Computed values

crystal, space group, method, total spin moment per formula unit [μB]
Zn5Re2N8, I-4m2, DFT-HSE06, 0.00
Zr2Co2Au, "Immm, #71", DFT-PBEsol, 0.00
MgHf3Pt2, "Pmc21, #26", DFT-r2SCAN, 0.00
La2Rh2Au, "Cmmm, #65", DFT-r2SCAN, 0.00
K2Au4S3, "Pmmn, #59", DFT-r2SCAN, 0.00
Ru2O5, "C2/c, #15", DFT-r2SCAN, 0.00
Sr2NiOsO6, "I4/m, #87", PBE+U, 4.0
Mg3Pd3Zn2, "Immm, #71", r2SCAN+rVV10, 0.00